First-principles data

## chalcopyrite BeCN2 in I-42d
MACE-MPA-0 (machine-learned potential) results
unit cell volume (Z = 4): 98.29 Å³
volume per atom: 6.143 Å³

## Cs3CdO2(NO3) in P-1
r²SCAN results
unit cell volume (20 atoms): 451.0 Å³

## ZrTa2C2 in R-3m
GGA-PBEsol results
unit cell volume (hexagonal axes): 198.8 Å³
number of atoms in the cell: 15

## MgPd8 in I4/mmm
r²SCAN results
unit cell volume (18 atoms): 269.8 Å³

## ordered Hf0.75Zr0.25Se2 in P-3m1
PBE+D3(BJ) results
unit cell volume (12 atoms): 291.2 Å³

## SrCa2NP in P4/mmm
PET-OMAD-S+D3(BJ) (machine-learned potential) results
unit cell volume (Z = 1): 105.2 Å³

## BaMgF2I2 in Cm
PET-MAD-S 1.6 (machine-learned potential) results
unit cell volume (24 atoms): 661.1 Å³
volume per atom: 27.55 Å³

## Ge5Si in C2/m
PET-OMAD-S (machine-learned potential) results
unit cell volume (Z = 4): 533.6 Å³

## WMoS3Se in Pmc21
r²SCAN+D3(BJ)-ATM results
unit cell volume: 226.4 Å³
number of atoms in the cell: 12

## TaZr4Ti3Si8 in Pm
GGA-PBE results
unit cell volume: 262.2 Å³
number of atoms in the cell: 16

## tungsten(VI) oxide in R-3c
CHGNet 0.3.0 (machine-learned potential) results
remark: doubtful
unit cell volume (hexagonal axes): 346.4 Å³
number of atoms in the cell: 24

## Hf2RuPd in P4/mmm
DFT-LDA results
unit cell volume (4 atoms): 66.60 Å³
volume per atom: 16.65 Å³

## UV2Si2C in P4/mmm
r²SCAN results
unit cell volume (6 atoms): 85.62 Å³
volume per atom: 14.27 Å³

## B2 LiMg
vdW-DF results
unit cell volume (Z = 1): 41.20 Å³

## In2B2AlSb5 in C222_1
PET-OMat-S (machine-learned potential) results
unit cell volume (Z = 4): 1088 Å³

## Tl2CdSiTe4 in I-42m
r²SCAN+rVV10 results
unit cell volume (16 atoms): 503.7 Å³

## ordered Sn0.5Ge0.5Pb5 in P3m1
r²SCAN results
unit cell volume: 476.9 Å³
number of atoms in the cell: 12

## thortveitite-type indium germanate
HSE results
unit cell volume (Z = 2): 285.1 Å³
volume per atom: 12.96 Å³

## UCoAs2 in P4/nmm
r²SCAN results
unit cell volume (Z = 2): 145.0 Å³

## Ba2CoAgAs2 in Pmm2
GGA-PBEsol results
unit cell volume: 152.0 Å³
number of atoms in the cell: 6

## orthorhombic silver indium diselenide
r²SCAN results
unit cell volume: 449.6 Å³
number of formula units Z: 4

## Cd2GeS4 in I-4
r²SCAN results
unit cell volume (14 atoms): 335.2 Å³
volume per atom: 23.94 Å³

## SnGe2Se3 in I4/mmm
GGA-PBE results
unit cell volume (12 atoms): 293.5 Å³

## In2BiSbSe4 in C2/m
PET-OMat-S (machine-learned potential) results
unit cell volume: 460.9 Å³
number of formula units Z: 2

## ordered Cs3Au2Br0.5Cl0.5 in I4/mmm
HSE results
unit cell volume: 984.9 Å³
number of atoms in the cell: 24

## Zr2Cu4Zn5 in Fmmm
r²SCAN results
unit cell volume (44 atoms): 668.8 Å³

## Hg2SeTe in P3m1
Stillinger-Weber (force field) results
unit cell volume: 123.3 Å³
number of formula units Z: 1

## ordered MgSe0.8Te0.2 in R3m
GGA-PBEsol results
unit cell volume (hexagonal axes): 824.7 Å³
number of atoms in the cell: 30

## AgPt in P-3m1
PET-OMAD-S (machine-learned potential) results
unit cell volume (4 atoms): 62.62 Å³

## CsCuS6 in P-1
GGA-PBEsol results
unit cell volume: 797.8 Å³
number of atoms in the cell: 32

## molybdenum phosphide in Cmcm
GGA-PBEsol results
unit cell volume (Z = 4): 109.4 Å³

## ThIrI in P4/nmm
r²SCAN+rVV10 results
unit cell volume (6 atoms): 174.5 Å³